Calculated properties

1. hafnium diboride (P-3m1), Er atom occupying a Hf lattice site, 1 of 18 replaced: DFT (r2SCAN) (remark: doubtful: the cell isn't fully relaxed) DOS near EF (about ±0.4 eV) 0.070 states/eV per atom, spin polarisation in the vicinity of the Fermi level -3.65 %, net μ_spin per cell 2.993 μ_B, highest spin moment of any atom 2.986 μ_B
2. zirconium vanadium boride (ZrVB4) (P6/mmm): revTPSS DOS near EF (about ±0.4 eV) 0.338 states/eV per atom
3. Pt3ZrTeSe7 (P3m1), at 2 GPa: HSE06+D3(BJ) DOS near EF (about ±0.4 eV) 0.187 states/eV per atom
4. YMn2B2 (I4/mmm), neutral Mn-on-Y antisite, 25-atom cell: DFT-LDA DOS near EF (about ±0.4 eV) 0.676 states/eV per atom, spin polarisation in the vicinity of the Fermi level 3.02 %, net μ_spin per cell 20.67 μ_B, highest spin moment of any atom 4.301 μ_B
5. intermetallic Nb2NiAl3 (P6_3/mmc), ε_biax = -2.4% in the (10-10) plane: DFT (r2SCAN) DOS near EF (about ±0.4 eV) 0.423 states/eV per atom, energy difference ΔE with respect to the unstrained lattice 21.87 meV/atom, average of the two in-plane principal stresses (tension taken as positive) -10.13 GPa
6. ScTeS (Cmcm), neutral Sc vacancy, 36-atom cell: optPBE-vdW DOS near EF (about ±0.4 eV) 0.257 states/eV per atom
7. intermetallic Y6Cu4AgAu (I4/mmm): DFT-LDA DOS near EF (about ±0.4 eV) 0.734 states/eV per atom
8. hafnium silver nitride (Hf2AgN) (P6_3/mmc): DFT-LDA DOS near EF (about ±0.4 eV) 0.517 states/eV per atom
9. hafnium selenide (Hf3Se2) (I4/mmm): r2SCAN+D3(BJ) DOS near EF (about ±0.4 eV) 0.321 states/eV per atom, ω_max(Γ) of the simulation cell 219.5 cm^-1
10. ordered Ta0.5Nb0.5W2 (P-3m1), Pb atom occupying a Ta lattice site, 1 of 6 replaced: DFT (PBEsol) DOS near EF (about ±0.4 eV) 0.506 states/eV per atom
11. UIr2 (Fd-3m), La substituting for U, 1 in 8: DFT-LDA DOS near EF (about ±0.4 eV) 1.688 states/eV per atom, spin polarisation in the vicinity of the Fermi level 24.60 %, highest spin moment of any atom 0.920 μ_B
12. Zr3CuAu2Ga3Sn3 (P-1): hybrid DFT (HSE06) DOS near EF (about ±0.4 eV) 0.314 states/eV per atom, mixing enthalpy with respect to Pmmm ZrAuGaSn and Pmmm ZrCuGaSn 2.850 meV/atom
13. niobium titanium oxide (NbTi3O8) (C2/m): r2SCAN+rVV10 (remark: doubtful: the average over energy may be far from the value at the Fermi level itself, and can even change the other way) DOS near EF (about ±0.4 eV) 0.483 states/eV per atom
14. intermetallic AgCu2 (I4/mmm), neutral vacancy on the Cu sublattice, supercell of 27 atoms: WC DOS near EF (about ±0.4 eV) 0.281 states/eV per atom
15. intermetallic La4Zr4Bi3Pb (I4mm): DFT (PBEsol) DOS near EF (about ±0.4 eV) 1.069 states/eV per atom, Voigt–Reuss–Hill shear modulus 27.27 GPa, Young's modulus E in the Hill approximation 72.52 GPa, ω_max(Γ) of the simulation cell 198.7 cm^-1, mixing enthalpy with respect to P4/nmm LaZrBi and P4/nmm LaZrPb -1.565 meV/atom, νH 0.330
16. WMo3ReS10 (Cm): rev-vdW-DF2 DOS near EF (about ±0.4 eV) 0.428 states/eV per atom
17. intermetallic Li2Zn3Al (R-3m): vdW-DF DOS near EF (about ±0.4 eV) 0.264 states/eV per atom
18. zirconium cobalt phosphide (ZrCo6P4) (P-6m2), ε_biax = -1.2% in the (10-10) plane: DFT (r2SCAN) DOS near EF (about ±0.4 eV) 0.634 states/eV per atom, energy difference ΔE with respect to the unstrained lattice 4.678 meV/atom, average of the two in-plane principal stresses (tension taken as positive) -5.529 GPa
19. intermetallic MgZrCuRh (P-42m): DFT-LDA DOS near EF (about ±0.4 eV) 0.630 states/eV per atom
20. rhodium platinum boride (RhPt2B) (Pmmn): rev-vdW-DF2 DOS near EF (about ±0.4 eV) 0.707 states/eV per atom
21. MgAu6Zn5 (C2/m), neutral Zn vacancy (site 2 of 3), 24-atom cell: BEEF-vdW (remark: doubtful) DOS near EF (about ±0.4 eV) 0.250 states/eV per atom
22. Ru3Cu2Co7 (P3m1): BEEF-vdW DOS near EF (about ±0.4 eV) 1.016 states/eV per atom, spin polarisation in the vicinity of the Fermi level -30.85 %, highest spin moment of any atom 1.661 μ_B
23. Zn4TeSeCl4 (C2/m): r2SCAN+D3(BJ) DOS near EF (about ±0.4 eV) 0.073 states/eV per atom
24. scandium aluminum oxide (Sc6Al2O) (Fm-3m), S atom occupying an O lattice site, 1 of 4 replaced: DFT (r2SCAN) DOS near EF (about ±0.4 eV) 0.952 states/eV per atom